With PBEsol, we obtain for MnSrSeO₆ in P312 a lowest zone-centre optic mode frequency (negative when imaginary) of 127.7 cm⁻¹. Calculations on Sc6O in P-31m (-4.5% uniaxial strain along [0001], other dimensions held) with PBEsol yield a lowest zone-centre optic mode frequency (negative when imaginary) of 164.9 cm⁻¹. With SevenNet-0 (machine-learned potential), we obtain for In₂Zn₂Au₂Sc₃ in Cm a lowest zone-centre optic mode frequency (negative when imaginary) of 28.98 cm⁻¹. With PET-MAD-S 1.6 (machine-learned potential), we obtain for Zn₃SeTe₂ in P6₃mc a lowest zone-centre optic mode frequency (negative when imaginary) of 27.70 cm⁻¹, a mean phonon thermal conductivity κph at a temperature of 300 K of 11.07 W/mK, a κL (⊥ c, 300 K) of 11.76 W/mK, a c-axis κ_lat at room temperature of 9.695 W/mK and an average κL at room temperature (isotopically pure) of 11.54 W/mK. Calculations on TiHf₅S₆ in P6̄2m (-1% biaxial strain in the (0001) plane) with PET-OMAD-S (machine-learned potential) yield a lowest zone-centre optic mode frequency (negative when imaginary) of 126.7 cm⁻¹. With PBEsol, we obtain for ordered Mg₀.₇₅Zn₀.₂₅O in P4/mmm a lowest zone-centre optic mode frequency (negative when imaginary) of 146.2 cm⁻¹, a mean phonon thermal conductivity κph at a temperature of 300 K of 19.49 W/mK, a κL (⊥ c, 300 K) of 21.77 W/mK, a c-axis κ_lat at room temperature of 14.92 W/mK and an average κL at room temperature (isotopically pure) of 20.16 W/mK. Calculations on AlCd₈ in I4/mmm with r²SCAN yield a lowest zone-centre optic mode frequency (negative when imaginary) of 44.99 cm⁻¹. With PET-MAD-S 1.6 (machine-learned potential), we obtain for PbIn₂Ca in P4/mmm a lowest zone-centre optic mode frequency (negative when imaginary) of 31.30 cm⁻¹. With PET-OMAD-S (machine-learned potential), we obtain for anti-CdCl2-type diyttrium carbide (-0.8% biaxial strain in the (0001) plane) a lowest zone-centre optic mode frequency (negative when imaginary) of 131.3 cm⁻¹. Calculations on RhKS₂ in P3̄m1 with r2SCAN+D3(BJ)-ATM yield a lowest zone-centre optic mode frequency (negative when imaginary) of 110.1 cm⁻¹, a relative permittivity εr (electronic contribution, averaged over directions) of 8.509 and an isotropically averaged refractive index n(λ → ∞) of 2.917. Calculations on D022 niobium trialuminide (-2.4% biaxial strain in the (110) plane, other dimensions held) with PBEsol yield a lowest zone-centre optic mode frequency (negative when imaginary) of 188.3 cm⁻¹. With HSE06, we obtain for AuFeF₆ in R3̄ (+1.6% biaxial strain in the (10-10) plane, other dimensions held) a lowest zone-centre optic mode frequency (negative when imaginary) of 72.48 cm⁻¹. Calculations on AuAg₂Na₃F₆ in C2/m (+1.6% biaxial strain in the (001) plane) with PBEsol yield a lowest zone-centre optic mode frequency (negative when imaginary) of 17.63 cm⁻¹, a relative permittivity εr (electronic contribution, averaged over directions) of 3.409 and an isotropically averaged refractive index n(λ → ∞) of 1.846. Calculations on Hf8CN in Fm-3m (on the lattice of Ti8CN) with r²SCAN yield a lowest zone-centre optic mode frequency (negative when imaginary) of 20.67 cm⁻¹. Calculations on PdLaSi in I4₁md (+2.25% uniaxial strain along [110]) with PET-OMat-S (machine-learned potential) yield a lowest zone-centre optic mode frequency (negative when imaginary) of 69.62 cm⁻¹. With PET-OMat-S (machine-learned potential), we obtain for ordered Hg₀.₂₅Cd₀.₇₅Se in P4̄3m (on the lattice of HgZn3Se4) a lowest zone-centre optic mode frequency (negative when imaginary) of -35.06 cm⁻¹.